{"formula": "ErPt4In", "sg": "F-43m", "xc": "r2SCAN", "remark": "4f levels left out", "E_above_hull [meV atom⁻¹]": 102, "density of states at the Fermi level [per eV per atom]": 0.59, "band-structure Sommerfeld coefficient γ_band [mJ/(mol K²)]": 8.28, "density [g/cm^3]": 16.32, "heat of formation with spin-orbit effects included [eV/atom]": -0.846}
{"formula": "Ba₁₂Pd₅In", "sg": "Immm, orthorhombic", "xc": "r2SCAN", "E_above_hull [meV atom⁻¹]": 44, "cohesion energy [eV/atom]": 3.04, "density of states at the Fermi level [per eV per atom]": 0.72, "band-structure Sommerfeld coefficient γ_band [mJ/(mol K²)]": 30.4, "density [g/cm^3]": 5.17}
{"formula": "MoCr4Al", "sg": "F-43m", "xc": "PBEsol+DMFT", "coefficient of the T-linear term in the electronic heat capacity [mJ/(mol K²)]": 10.662}
{"formula": "Y2Cu4P5", "sg": "I4/mmm", "xc": "r2SCAN", "E_above_hull [meV atom⁻¹]": 42, "cohesion energy [eV/atom]": 4.44, "density of states at the Fermi level [per eV per atom]": 0.25, "band-structure Sommerfeld coefficient γ_band [mJ/(mol K²)]": 6.5, "density [g/cm^3]": 5.54}
{"formula": "GaAlO3", "sg": "Pna21", "xc": "r2SCAN", "vibrational entropy S_vib at T = 50 K [J/(mol K)]": 2.5, "vibrational entropy S_vib at T = 100 K [J/(mol K)]": 12.5, "vibrational entropy S_vib at T = 200 K [J/(mol K)]": 42.0, "vibrational entropy S_vib at T = 298 K [J/(mol K)]": 72.0, "vibrational entropy S_vib at T = 600 K [J/(mol K)]": 142.0, "vibrational entropy S_vib at T = 1000 K [J/(mol K)]": 201.5}
{"formula": "NiN2Se2", "sg": "C2/m", "xc": "r²SCAN+rVV10", "heat capacity C_v at 50 K [J/(mol K)]": 45.0, "heat capacity C_v at 100 K [J/(mol K)]": 79.5, "heat capacity C_v at 200 K [J/(mol K)]": 103.5, "heat capacity C_v at 298 K [J/(mol K)]": 110.0, "heat capacity C_v at 600 K [J/(mol K)]": 115.5, "heat capacity C_v at 1000 K [J/(mol K)]": 119.0}
{"formula": "neodymium oxytungstate (Nd2WO6)", "sg": "P2₁2₁2₁, orthorhombic", "xc": "r2SCAN", "vibrational entropy S_vib at T = 50 K [J/(mol K)]": 17.1, "vibrational entropy S_vib at T = 100 K [J/(mol K)]": 55.8, "vibrational entropy S_vib at T = 200 K [J/(mol K)]": 132.3, "vibrational entropy S_vib at T = 298 K [J/(mol K)]": 195.3, "vibrational entropy S_vib at T = 600 K [J/(mol K)]": 331.2, "vibrational entropy S_vib at T = 1000 K [J/(mol K)]": 440.1, "measured": "Nd2WO6 (C2/c): standard entropy = 221 J/(mol K)"}
{"formula": "Sc2AlB6", "sg": "P6/mmm", "xc": "r2SCAN", "E_above_hull [meV atom⁻¹]": 62, "cohesion energy [eV/atom]": 6.05, "density of states at the Fermi level [per eV per atom]": 0.23, "band-structure Sommerfeld coefficient γ_band [mJ/(mol K²)]": 4.86, "density [g/cm^3]": 3.55}
{"formula": "ReRhCoSi", "sg": "F4̄3m, cubic", "case": "same cell size and shape as MnRhCoSi", "xc": "PBEsol+DMFT", "coefficient of the T-linear term in the electronic heat capacity [mJ/(mol K²)]": 25.928}
{"formula": "CaBe2Ge2-type LaNi₂As₂", "xc": "r2SCAN", "E_above_hull [meV atom⁻¹]": 10, "cohesion energy [eV/atom]": 4.72, "density of states at the Fermi level [per eV per atom]": 0.38, "band-structure Sommerfeld coefficient γ_band [mJ/(mol K²)]": 4.50, "density [g/cm^3]": 7.92}
{"formula": "Ti₁₃In₃", "sg": "Amm2, orthorhombic", "xc": "r2SCAN", "E_above_hull [meV atom⁻¹]": 53, "cohesion energy [eV/atom]": 4.35, "density of states at the Fermi level [per eV per atom]": 0.75, "band-structure Sommerfeld coefficient γ_band [mJ/(mol K²)]": 28.3, "density [g/cm^3]": 5.50}
{"formula": "CrFeAs", "sg": "P6̄2m, hexagonal", "xc": "r2SCAN", "E_above_hull [meV atom⁻¹]": 127, "cohesion energy [eV/atom]": 3.82, "density of states at the Fermi level [per eV per atom]": 0.70, "band-structure Sommerfeld coefficient γ_band [mJ/(mol K²)]": 4.98, "density [g/cm^3]": 6.97}